Calculated properties

PuThTl2Se4 (P2/m) | r²SCAN+rVV10 | plasma frequency: 0.56 eV | root mean square (RMS) electron velocity on the Fermi surface: 1.30 ×10⁵ m/s | ρ_0λ product: 252 ×10⁻¹⁶ Ω m² | ħω_p,min: 0.04 eV | largest intraband plasma frequency: 0.81 eV | best-axis ρλ: 121 ×10⁻¹⁶ Ω m²
TiCu2Ag2Se4 (I-42m) | DFT (r2SCAN) | directionally averaged hole effective mass (harmonic mean): 0.821 m_e
VSnMgCl6 (P-31c) | r²SCAN+U | computed band gap E_g: 2.6 eV
TcMo2Ba4O12 (R-3m), bands: r2scan, kelvin: 600 | r²SCAN+DMFT on the frontier bands at 600 K, paramagnetic | paramagnetic gap from DMFT on the frontier bands: 2.1 eV | long-lived local moment along one axis from paramagnetic DMFT on the frontier bands: 3 Bohr magnetons